## dialuminum trisulfide (Al2S3) (space group R-3c, No. 167), at 600 K
DFT (r2SCAN) results
median mean free path of heat carriers: 9.2 nm
median group velocity v_g of the heat carriers: 3.9 km/s
κ-weighted median phonon relaxation time: 2.1 ps

## Ti5Ge4 (space group Pnma), at 600 K
DFT (r2SCAN) results
median mean free path of heat carriers: 18 nm
median group velocity v_g of the heat carriers: 3.3 km/s
κ-weighted median phonon relaxation time: 5.0 ps

## ilmenite-type CuVO3 (space group R-3, No. 148), at 300 K
DFT (r2SCAN) results
median mean free path of heat carriers: 17 nm
median group velocity v_g of the heat carriers: 3.3 km/s
κ-weighted median phonon relaxation time: 4.9 ps

## ordered NiSe0.5S0.5 (space group Cmm2, No. 35), at 300 K
DFT (r2SCAN) results
median mean free path of heat carriers: 34 nm
median group velocity v_g of the heat carriers: 1.9 km/s
κ-weighted median phonon relaxation time: 16 ps

## beta-niobium(V) oxynitride, at 300 K
DFT (r2SCAN) results
median mean free path of heat carriers: 52 nm
median group velocity v_g of the heat carriers: 4.1 km/s
κ-weighted median phonon relaxation time: 11 ps

## In2O(PO4) (space group P-1), at 300 K
DFT (r2SCAN) results
median mean free path of heat carriers: 35 nm
median group velocity v_g of the heat carriers: 2.7 km/s
κ-weighted median phonon relaxation time: 12 ps

## Rb2MnP2S6 (space group P2_1/c, No. 14), at 300 K
r²SCAN+rVV10 results
median mean free path of heat carriers: 4.7 nm
median group velocity v_g of the heat carriers: 1.8 km/s
κ-weighted median phonon relaxation time: 3.1 ps

## AlCrW2O8 (space group P2/c, No. 13), at 300 K
r²SCAN+U results
median mean free path of heat carriers: 61 nm
median group velocity v_g of the heat carriers: 3.2 km/s
κ-weighted median phonon relaxation time: 17 ps